Computed values

BaLaSb (I4/mmm, #139) was studied in r2SCAN+rVV10, where its magnetic moment at the Ba site equals 0.05 μB and its magnetic moment at the La site equals 0.37 μB. KSbCl$_{4}$ (C2/c, #15) was studied in r2SCAN+rVV10, where its hole eff. mass (5° from a) equals 0.57 m_e, its hole mass 5° off the ab-plane normal equals 4.5 m_e and its hole effective mass along b equals 5.5 m_e. Within r2SCAN+rVV10, TaWSe$_{3}$Te (P3m1, #156) (+3% (0001) biaxial strain, out-of-plane dimension fixed) is found to have an electronic DOS in a window of about ±0.2 eV centered on the Fermi energy of 0.463 states/eV per atom, a ΔE vs. the undeformed cell of 25.02 meV/atom and an average in-plane normal stress (+ tensile, − compressive) of 5.643 GPa. Within DFT-LDA, MgZnO$_{2}$ (Pmmn, #59) (ε$_{biax}$ = -0.75% in the (100) plane) is found to have a V/N of 9.1 Å^3/atom. TiGeSi (Cmcm, #63) was studied in DFT (r2SCAN), where its 11 component of the elastic stiffness tensor in Voigt notation equals 260 GPa, its 12 component of the elastic stiffness tensor in Voigt notation equals 64.6 GPa, its 13 component of the elastic stiffness tensor in Voigt notation equals 91.5 GPa, its 22 component of the elastic stiffness tensor in Voigt notation equals 169 GPa, its 23 component of the elastic stiffness tensor in Voigt notation equals 65.9 GPa and its 33 component of the elastic stiffness tensor in Voigt notation equals 291 GPa. Within DFT (r2SCAN), YNi$_{4}$Cu (P-6m2, #187) is found to have a R(450 nm) of 57 %, a R(550 nm) of 63 %, a R(633 nm) of 64 % and a R(650 nm) of 64 %. Within DFT (r2SCAN), BaNiGa$_{4}$ (Pmma, #51) is found to have a Ba-site V$_{zz}$ of -6.40 ×10²¹ V/m², an asymmetry parameter of the electric field gradient at Ba of 0.14, an absolute value of eQV_zz/h at the barium nucleus of 36.5 MHz and a maximum barium nuclear quadrupole resonance (NQR) frequency of 18.3 MHz. Within r2SCAN+rVV10, hafnium titanium oxide glass (Ti/(Hf+Ti) = 0.15) (remark: a learned potential made the glass) is found to have a mean Born charge of Hf of 5.11 e, a mean Born charge of O of -2.53 e and a mean Born charge of Ti of 4.81 e.